{"formula": "TiV4Mn", "sg": "C2/m", "xc": "DFT (r2SCAN)", "electric field gradient Vzz at Ti [×10²¹ V/m²]": 1.64, "asymmetry parameter of the electric field gradient at Ti": 0.98, "abs(CQ) for Ti [MHz]": 9.78, "highest NQR transition frequency for Ti [MHz]": 1.88, "electric field gradient Vzz at Mn [×10²¹ V/m²]": 0.49, "asymmetry parameter of the electric field gradient at Mn": 0.13}
{"formula": "tetragonal Ir₅CoSc₂B₂", "sg": "P4/mbm, No. 127", "xc": "DFT (r2SCAN)", "electric field gradient Vzz at Sc [×10²¹ V/m²]": -1.11, "abs(CQ) for Sc [MHz]": 5.93, "highest NQR transition frequency for Sc [MHz]": 1.27, "asymmetry parameter of the electric field gradient at Co": 0.00}
{"formula": "Rb3Re2NCl10", "sg": "I4/mmm", "xc": "r2SCAN+rVV10", "electric field gradient Vzz at Re [×10²¹ V/m²]": -20.8, "asymmetry parameter of the electric field gradient at Re": 0.00, "abs(CQ) for Re [MHz]": 978, "highest NQR transition frequency for Re [MHz]": 293, "electric field gradient Vzz at N [×10²¹ V/m²]": -5.38, "asymmetry parameter of the electric field gradient at N": 0.00}
{"formula": "LaPdGe", "sg": "I41md", "xc": "DFT (r2SCAN)", "electric field gradient Vzz at La [×10²¹ V/m²]": -4.87, "asymmetry parameter of the electric field gradient at La": 0.38, "abs(CQ) for La [MHz]": 24.3, "highest NQR transition frequency for La [MHz]": 5.13, "electric field gradient Vzz at Pd [×10²¹ V/m²]": 15.7, "asymmetry parameter of the electric field gradient at Pd": 0.03}
{"formula": "CsCl5", "sg": "C2/m", "xc": "r2SCAN+rVV10", "electric field gradient Vzz at Cs [×10²¹ V/m²]": 2.31, "asymmetry parameter of the electric field gradient at Cs": 0.61, "abs(CQ) for Cs [MHz]": 0.192, "highest NQR transition frequency for Cs [MHz]": 0.040}
{"formula": "Ta5MnRu4", "sg": "P4/mmm", "xc": "DFT (r2SCAN)", "electric field gradient Vzz at Mn [×10²¹ V/m²]": 0.66, "asymmetry parameter of the electric field gradient at Mn": 0.00, "abs(CQ) for Mn [MHz]": 5.27, "highest NQR transition frequency for Mn [MHz]": 1.58}
{"formula": "rhombohedral PtAcH₂", "sg": "R3̄m, No. 166", "xc": "DFT (r2SCAN)", "electric field gradient Vzz at Ac [×10²¹ V/m²]": 19.8, "asymmetry parameter of the electric field gradient at Ac": 0.00, "electric field gradient Vzz at H [×10²¹ V/m²]": 0.98, "asymmetry parameter of the electric field gradient at H": 0.00, "abs(CQ) for H [MHz]": 0.068, "highest NQR transition frequency for H [MHz]": 0.051}
{"formula": "triclinic CuC₆O₄N₈H₄", "sg": "P1̄, No. 2", "xc": "r2SCAN+rVV10", "electric field gradient Vzz at Cu [×10²¹ V/m²]": -12.1, "asymmetry parameter of the electric field gradient at Cu": 0.42, "abs(CQ) for Cu [MHz]": 64.4, "highest NQR transition frequency for Cu [MHz]": 33.2}
{"formula": "orthorhombic AlGaCuHf", "sg": "Pmmm, No. 47", "xc": "DFT (r2SCAN)", "electric field gradient Vzz at Al [×10²¹ V/m²]": 2.84, "asymmetry parameter of the electric field gradient at Al": 0.39, "abs(CQ) for Al [MHz]": 10.1, "highest NQR transition frequency for Al [MHz]": 2.94}
{"formula": "trigonal PuScAcO₆", "sg": "P3̄1c, No. 163", "xc": "r2SCAN+U", "electric field gradient Vzz at Sc [×10²¹ V/m²]": 1.29, "asymmetry parameter of the electric field gradient at Sc": 0.00, "abs(CQ) for Sc [MHz]": 6.87, "highest NQR transition frequency for Sc [MHz]": 1.47, "electric field gradient Vzz at Ac [×10²¹ V/m²]": -8.92, "asymmetry parameter of the electric field gradient at Ac": 0.00}
{"formula": "orthorhombic AlRaH₅", "sg": "Pna2₁, No. 33", "xc": "DFT (r2SCAN)", "electric field gradient Vzz at Ra [×10²¹ V/m²]": -6.96, "asymmetry parameter of the electric field gradient at Ra": 0.95, "electric field gradient Vzz at Al [×10²¹ V/m²]": -1.68, "asymmetry parameter of the electric field gradient at Al": 0.27, "abs(CQ) for Al [MHz]": 5.95, "highest NQR transition frequency for Al [MHz]": 1.76}
{"formula": "triclinic C₁₈H₁₅NO₃", "sg": "P1̄, No. 2", "xc": "r2SCAN+rVV10", "electric field gradient Vzz at N [×10²¹ V/m²]": 4.32, "asymmetry parameter of the electric field gradient at N": 0.84, "abs(CQ) for N [MHz]": 2.13, "highest NQR transition frequency for N [MHz]": 2.05}
{"formula": "monoclinic Au₃Nb₄Zr₂C₃", "sg": "C2/c, No. 15", "xc": "DFT (r2SCAN)", "electric field gradient Vzz at Zr [×10²¹ V/m²]": 4.71, "asymmetry parameter of the electric field gradient at Zr": 0.31, "abs(CQ) for Zr [MHz]": 20.0, "highest NQR transition frequency for Zr [MHz]": 5.91}
{"formula": "W2Rh5Pt5", "sg": "C2/m", "xc": "DFT (r2SCAN)", "electric field gradient Vzz at W [×10²¹ V/m²]": 4.70}
{"formula": "tetragonal SnPd₃Sr₂Ge₄", "sg": "P4̄m2, No. 115", "xc": "DFT (r2SCAN)", "electric field gradient Vzz at Sr [×10²¹ V/m²]": 3.10, "asymmetry parameter of the electric field gradient at Sr": 0.51, "abs(CQ) for Sr [MHz]": 22.8, "highest NQR transition frequency for Sr [MHz]": 3.72, "electric field gradient Vzz at Sn [×10²¹ V/m²]": -9.84, "asymmetry parameter of the electric field gradient at Sn": 0.00}
{"formula": "Mg2NbPt3", "sg": "P4/mmm", "xc": "DFT (r2SCAN)", "electric field gradient Vzz at Mg [×10²¹ V/m²]": -0.33, "asymmetry parameter of the electric field gradient at Mg": 0.00, "abs(CQ) for Mg [MHz]": 1.61, "highest NQR transition frequency for Mg [MHz]": 0.483}
{"formula": "rhombohedral Ti₃CrSe₆", "sg": "R3̄, No. 148", "xc": "DFT (r2SCAN)", "electric field gradient Vzz at Cr [×10²¹ V/m²]": -1.08, "asymmetry parameter of the electric field gradient at Cr": 0.00, "abs(CQ) for Cr [MHz]": 3.93, "highest NQR transition frequency for Cr [MHz]": 1.97, "electric field gradient Vzz at Se [×10²¹ V/m²]": 5.77, "asymmetry parameter of the electric field gradient at Se": 0.43}
{"formula": "V2O3F", "sg": "Imma", "xc": "r2SCAN+U", "electric field gradient Vzz at F [×10²¹ V/m²]": -8.67, "asymmetry parameter of the electric field gradient at F": 0.41}
{"formula": "monoclinic Zr₃Sc₂CaN₆", "sg": "C2/m, No. 12", "xc": "DFT (r2SCAN)", "electric field gradient Vzz at Ca [×10²¹ V/m²]": -0.81, "asymmetry parameter of the electric field gradient at Ca": 0.78, "abs(CQ) for Ca [MHz]": 0.803, "highest NQR transition frequency for Ca [MHz]": 0.161, "electric field gradient Vzz at Sc [×10²¹ V/m²]": -0.22, "asymmetry parameter of the electric field gradient at Sc": 0.96}
{"formula": "tetragonal Rh₅TiCa₂B₂", "sg": "P4/mbm, No. 127", "xc": "DFT (r2SCAN)", "electric field gradient Vzz at Ca [×10²¹ V/m²]": 4.97, "asymmetry parameter of the electric field gradient at Ca": 0.23, "abs(CQ) for Ca [MHz]": 4.91, "highest NQR transition frequency for Ca [MHz]": 1.05, "electric field gradient Vzz at Ti [×10²¹ V/m²]": -1.74, "asymmetry parameter of the electric field gradient at Ti": 0.00}
{"formula": "hexagonal Ga₂PdRhTi₂", "sg": "P6̄m2, No. 187", "xc": "DFT (r2SCAN)", "electric field gradient Vzz at Ti [×10²¹ V/m²]": -0.29, "asymmetry parameter of the electric field gradient at Ti": 0.00, "abs(CQ) for Ti [MHz]": 1.75, "highest NQR transition frequency for Ti [MHz]": 0.375, "electric field gradient Vzz at Rh [×10²¹ V/m²]": 9.23, "asymmetry parameter of the electric field gradient at Rh": 0.00}
{"formula": "tetragonal RuFe₂Cr", "sg": "P4/mmm, No. 123", "xc": "DFT (r2SCAN)", "electric field gradient Vzz at Cr [×10²¹ V/m²]": 1.56, "asymmetry parameter of the electric field gradient at Cr": 0.00, "abs(CQ) for Cr [MHz]": 5.66, "highest NQR transition frequency for Cr [MHz]": 2.83, "electric field gradient Vzz at Fe [×10²¹ V/m²]": -3.33, "asymmetry parameter of the electric field gradient at Fe": 0.88}
{"formula": "monoclinic Bi₃Se₄Br", "sg": "C2/m, No. 12", "xc": "r2SCAN+rVV10", "electric field gradient Vzz at Br [×10²¹ V/m²]": -8.45, "asymmetry parameter of the electric field gradient at Br": 0.48, "abs(CQ) for Br [MHz]": 63.1, "highest NQR transition frequency for Br [MHz]": 32.8}
{"formula": "monoclinic Al₂In₅Zr₄", "sg": "P2/m, No. 10", "xc": "DFT (r2SCAN)", "electric field gradient Vzz at Al [×10²¹ V/m²]": 1.18, "asymmetry parameter of the electric field gradient at Al": 0.86, "abs(CQ) for Al [MHz]": 4.18, "highest NQR transition frequency for Al [MHz]": 1.13}
{"formula": "orthorhombic GaMo₂Ti₃", "sg": "Cmmm, No. 65", "xc": "DFT (r2SCAN)", "electric field gradient Vzz at Ga [×10²¹ V/m²]": -1.03, "asymmetry parameter of the electric field gradient at Ga": 0.68, "abs(CQ) for Ga [MHz]": 4.26, "highest NQR transition frequency for Ga [MHz]": 2.29}
{"formula": "orthorhombic CuPd₄Fe", "sg": "Cmmm, No. 65", "xc": "DFT (r2SCAN)", "electric field gradient Vzz at Fe [×10²¹ V/m²]": -2.13, "asymmetry parameter of the electric field gradient at Fe": 0.67, "electric field gradient Vzz at Cu [×10²¹ V/m²]": -2.08, "asymmetry parameter of the electric field gradient at Cu": 0.27, "abs(CQ) for Cu [MHz]": 11.1, "highest NQR transition frequency for Cu [MHz]": 5.60}
{"formula": "tetragonal GaZr₂Y₂Sb", "sg": "I4mm, No. 107", "xc": "DFT (r2SCAN)", "electric field gradient Vzz at Zr [×10²¹ V/m²]": -1.59, "asymmetry parameter of the electric field gradient at Zr": 0.49, "abs(CQ) for Zr [MHz]": 6.76, "highest NQR transition frequency for Zr [MHz]": 1.95, "electric field gradient Vzz at Ga [×10²¹ V/m²]": -0.87, "asymmetry parameter of the electric field gradient at Ga": 0.00}
{"formula": "orthorhombic Zr₄CN", "sg": "Imma, No. 74", "xc": "DFT (r2SCAN)", "electric field gradient Vzz at C [×10²¹ V/m²]": -0.56, "asymmetry parameter of the electric field gradient at C": 0.05, "electric field gradient Vzz at N [×10²¹ V/m²]": -0.64, "asymmetry parameter of the electric field gradient at N": 0.04, "abs(CQ) for N [MHz]": 0.317, "highest NQR transition frequency for N [MHz]": 0.241}
{"formula": "orthorhombic zirconium molybdate", "xc": "DFT (r2SCAN)", "electric field gradient Vzz at Zr [×10²¹ V/m²]": 1.09, "asymmetry parameter of the electric field gradient at Zr": 0.12, "abs(CQ) for Zr [MHz]": 4.63, "highest NQR transition frequency for Zr [MHz]": 1.38}
{"formula": "monoclinic Ga₅Au₂Ba", "sg": "C2/m, No. 12", "xc": "DFT (r2SCAN)", "electric field gradient Vzz at Ba [×10²¹ V/m²]": 6.57, "asymmetry parameter of the electric field gradient at Ba": 0.47, "abs(CQ) for Ba [MHz]": 37.5, "highest NQR transition frequency for Ba [MHz]": 19.4}
{"formula": "trigonal Tm₂O₂CN₂", "sg": "P3̄m1, No. 164", "xc": "DFT (r2SCAN)", "electric field gradient Vzz at N [×10²¹ V/m²]": 1.56, "asymmetry parameter of the electric field gradient at N": 0.00, "abs(CQ) for N [MHz]": 0.772, "highest NQR transition frequency for N [MHz]": 0.579}
{"formula": "monoclinic BiLa₆As₃P₂", "sg": "C2/m, No. 12", "xc": "r2SCAN+rVV10", "electric field gradient Vzz at Bi [×10²¹ V/m²]": 3.15, "asymmetry parameter of the electric field gradient at Bi": 0.76, "abs(CQ) for Bi [MHz]": 32.1, "highest NQR transition frequency for Bi [MHz]": 5.09, "electric field gradient Vzz at P [×10²¹ V/m²]": -0.21, "asymmetry parameter of the electric field gradient at P": 0.04}